{"compound": "tetragonal Ba₅Sm₈Mn₄O₂₁", "space_group": "I4/m, tetragonal", "method": "r2SCAN+U", "unit-cell volume [Å³]": 1164, "number of formula units Z": 2}
{"compound": "monoclinic Ba₂Cu₂ThS₅", "space_group": "C2/m, monoclinic", "method": "r²SCAN", "volume of the unit cell [Å³]": 480.6, "number of formula units Z": 2}
{"compound": "monoclinic ZnSnO₂", "space_group": "Pm, monoclinic", "method": "PET-OMat-S (machine-learned potential)", "unit cell volume (Z = 3) [Å³]": 194.0, "volume per atom [Å³]": 16.16}
{"compound": "monoclinic Sn₂Ge₄SeSTe₄", "space_group": "Pm, monoclinic", "method": "GGA-PBE", "volume of the conventional unit cell (12 atoms) [Å³]": 336.2, "volume per atom [Å³]": 28.02}
{"compound": "rhombohedral Ba₂MgB₂O₆", "space_group": "R-3m, rhombohedral", "method": "r²SCAN", "unit cell volume (hexagonal axes) [Å³]": 409.7, "number of formula units Z": 3}
{"compound": "tetragonal BiGaO₂S", "space_group": "P4mm, tetragonal", "method": "r2SCAN+D3(BJ)", "unit cell volume [Å³]": 79.71, "number of formula units Z": 1}
{"compound": "hexagonal La₃VO₇", "space_group": "P6₃, hexagonal", "method": "r²SCAN", "unit-cell volume (22 atoms) [Å³]": 329.1}
{"compound": "orthorhombic Pb₃CdSeTe₃", "space_group": "Amm2, orthorhombic", "method": "BLYP", "remark": "doubtful: it relaxed to a cell whose proportions differ from the given one's by over 8%", "conventional cell volume (Z = 2) [Å³]": 633.0}
{"compound": "tetragonal LaPt₂Si₂", "space_group": "I4/mmm, tetragonal", "method": "r²SCAN", "cell volume (10 atoms) [Å³]": 183.4}
{"compound": "cubic Al", "space_group": "Pm-3n, cubic", "method": "PET-OMat-S (machine-learned potential)", "unit cell volume [Å³]": 134.2, "number of atoms in the cell": 8}
{"compound": "Y3CN", "space_group": "Imm2", "method": "r²SCAN", "volume of the unit cell (10 atoms) [Å³]": 192.3}
{"compound": "cubic Cs₂NaGdH₆", "space_group": "Fm-3m, cubic", "method": "r2SCAN+rVV10", "unit cell volume (40 atoms) [Å³]": 780.8}
{"compound": "tetragonal HfZrS₄", "space_group": "P-4m2, tetragonal", "method": "GGA-PBEsol", "unit-cell volume [Å³]": 119.3, "number of formula units Z": 1, "volume per atom [Å³]": 19.88}
{"compound": "monoclinic Zn₂Ge₂AsSb₃", "space_group": "C2, monoclinic", "method": "r²SCAN", "unit cell volume [Å³]": 430.9, "number of formula units Z": 2}
{"compound": "orthorhombic K₂AgAs", "space_group": "Cmcm, orthorhombic", "method": "GGA-PBEsol", "unit cell volume [Å³]": 463.2, "number of formula units Z": 4, "volume per atom [Å³]": 28.95}
{"compound": "BaCoSiO4", "space_group": "I-4", "method": "r2SCAN+U", "conventional cell volume (14 atoms) [Å³]": 233.0}
{"compound": "rhombohedral Ge₂Se₃", "space_group": "R-3m, rhombohedral", "method": "rev-vdW-DF2", "cell volume (hexagonal axes) [Å³]": 334.6, "number of formula units Z": 3}
{"compound": "hexagonal HfWNi₆", "space_group": "P6₃/mmc, hexagonal", "method": "r²SCAN", "unit cell volume [Å³]": 193.4, "number of formula units Z": 2}
{"compound": "cubic K₂Pt", "space_group": "Fm-3m, cubic", "method": "PET-MAD-S 1.6 (machine-learned potential)", "conventional cell volume (Z = 4) [Å³]": 426.6, "volume per atom [Å³]": 35.55}
{"compound": "trigonal ScGa₂F₉", "space_group": "P-3m1, trigonal", "method": "PET-MAD-S 1.6 (machine-learned potential)", "unit cell volume [Å³]": 171.4, "number of atoms in the cell": 12}
{"compound": "trigonal CdZn₂SeTe₂", "space_group": "P3m1, trigonal", "method": "PBEsol+U", "volume of the unit cell [Å³]": 169.4, "number of formula units Z": 1, "volume per atom [Å³]": 28.23}
{"compound": "rhombohedral CaZn₃Se₄", "space_group": "R3m, rhombohedral", "method": "r²SCAN", "conventional cell volume (hexagonal axes) [Å³]": 608.9, "number of formula units Z": 3}
{"compound": "hexagonal Cu₅Si", "space_group": "P-62m, hexagonal", "method": "r²SCAN", "unit cell volume (Z = 1) [Å³]": 69.12, "volume per atom [Å³]": 11.52}
{"compound": "tetragonal TiSiO₄", "space_group": "I-4, tetragonal", "method": "GGA-PBE", "unit-cell volume [Å³]": 251.7, "number of atoms in the cell": 12, "volume per atom [Å³]": 20.98}
{"compound": "monoclinic Ca₃Pd₇Si₄", "space_group": "C2/m, monoclinic", "method": "r²SCAN", "conventional cell volume (Z = 2) [Å³]": 479.4}
{"compound": "orthorhombic Mo₃WSi₈", "space_group": "Immm, orthorhombic", "method": "r²SCAN", "unit-cell volume [Å³]": 321.5, "number of atoms in the cell": 24}
{"compound": "Sn2(BF4)Cl3", "space_group": "P31m", "method": "r2SCAN+rVV10", "cell volume [Å³]": 186.4, "number of atoms in the cell": 10, "volume per atom [Å³]": 18.64}
{"compound": "cubic SrSnO₃", "method": "revTPSS", "volume of the unit cell (5 atoms) [Å³]": 68.71}
{"compound": "rhombohedral Nb₂BiH₂Te", "space_group": "R3m, rhombohedral", "method": "GGA-PBE", "cell volume (hexagonal axes, 18 atoms) [Å³]": 341.8}
{"compound": "trigonal NbCoTe₂", "space_group": "P3m1, trigonal", "method": "PET-OMat-S+D3(BJ) (machine-learned potential)", "cell volume [Å³]": 91.18, "number of atoms in the cell": 4}
{"compound": "tetragonal Ba₂ZrTiO₆", "space_group": "P4/mmm, tetragonal", "method": "GGA-PBE", "cell volume V [Å³]": 141.5, "number of formula units Z": 1, "volume per atom [Å³]": 14.15}
{"compound": "monoclinic Zr₄Hf₃N₇", "space_group": "C2/m, monoclinic", "method": "GGA-PBEsol", "cell volume (28 atoms) [Å³]": 324.9}